Calculated properties

| Compound | Space group | Functional | Result |
|---|---|---|---|
| Ir₄Mg₃Si | I4/mmm | DFT (r2SCAN) | (ρλ)_max (worst transport axis) 12.7 ×10⁻¹⁶ Ω m² |
| MgRhZn | Amm2 | DFT (r2SCAN) | (ρλ)_max (worst transport axis) 23.1 ×10⁻¹⁶ Ω m² |
| Y2Zn3 | Cmcm | DFT (r2SCAN) | (ρλ)_max (worst transport axis) 34.1 ×10⁻¹⁶ Ω m²; spin polarization P of the electric current 12 % |
| Pd₉Hf₅P₇ | Amm2 | DFT (r2SCAN) | (ρλ)_max (worst transport axis) 104 ×10⁻¹⁶ Ω m² |